* Pb₄Ti₃VO₁₂ (space group I4mm): r²SCAN unit cell volume (Z = 2) 533.6 Å³
* Te₂O₂SeS (space group Pm): SevenNet-l3i5+D3(BJ) (machine-learned potential) (remark: doubtful: it relaxed to a cell whose proportions differ from the given one's by over 8%) unit cell volume (Z = 1) 107.0 Å³
* In₆IrTeSe (space group P6̄2c): GGA-PBEsol cell volume 435.2 Å³, number of formula units Z 2
* L12 ScPt₃ (space group Pm3̄m): GGA-PBE conventional cell volume 64.24 Å³, number of atoms in the cell 4, volume per atom 16.06 Å³
* RbH₂PO₄ (space group I4̄2d): MS2 volume of the conventional unit cell (Z = 4) 417.6 Å³, volume per atom 13.05 Å³
* Sc₃SiTe₂ (space group C2/m): r2SCAN+rVV10 unit cell volume (24 atoms) 567.6 Å³
* Rb₄HCl₂ (space group R3̄m): r2SCAN+rVV10 cell volume (hexagonal axes) 828.7 Å³, number of formula units Z 3, volume per atom 39.46 Å³
* Ca2PtAl3 (space group R-3m): r²SCAN volume of the unit cell (hexagonal axes, 18 atoms) 354.6 Å³
* millerite (NiS) (space group R3m): GGA-PBEsol unit cell volume (hexagonal axes) 237.1 Å³, number of formula units Z 9
* zincblende InSb: MACE-MPA-0 (machine-learned potential) unit cell volume (Z = 4) 289.0 Å³
* CaRhNiSi₂ (space group I4̄m2): r2SCAN+rVV10 volume of the conventional unit cell (10 atoms) 157.0 Å³, volume per atom 15.70 Å³
* Pb₃SeTe₂ (space group C2/c): GGA-PBEsol conventional cell volume 761.1 Å³, number of formula units Z 4
* KFe₂As₂ (space group I4/mmm): r²SCAN volume of the unit cell 216.3 Å³, number of formula units Z 2, volume per atom 21.63 Å³
* V₃Mo₃Sb₂ (space group R32): TM volume of the unit cell (hexagonal axes, 24 atoms) 371.2 Å³
* LiTl2ScBr6 (space group P21/c): r2SCAN+rVV10 volume of the unit cell 576.0 Å³, number of formula units Z 2
* Cs2UBr6 (space group Fm-3m): MACE-MPA-0 (machine-learned potential) volume of the unit cell 1517 Å³, number of atoms in the cell 36
* Ga₂PAs (space group P3m1): GGA-PBEsol unit cell volume (8 atoms) 170.6 Å³, volume per atom 21.33 Å³
* InTe₃ (space group P3̄m1): r2SCAN+rVV10 volume of the unit cell (Z = 2) 282.9 Å³, volume per atom 35.36 Å³
* FePt (space group Pm3̄m): r²SCAN (remark: not the ground state) volume of the conventional unit cell (Z = 1) 28.39 Å³, volume per atom 14.19 Å³
* Ba₃SrPt₄Ni₄ (space group Pmm2): GGA-PBEsol cell volume (12 atoms) 223.2 Å³
* Th3P4-type Hf₃N₄: r²SCAN unit cell volume 301.8 Å³, number of atoms in the cell 28
* CsRbNa₂Se₂ (space group P4mm): r²SCAN cell volume V 195.0 Å³, number of atoms in the cell 6
* Eu3TaAs3O (space group Pnma): r2SCAN+rVV10 volume of the conventional unit cell (Z = 4) 813.8 Å³, volume per atom 25.43 Å³
* NpO₂ (space group Fm3̄m): GGA-PBEsol unit cell volume 151.1 Å³, number of formula units Z 4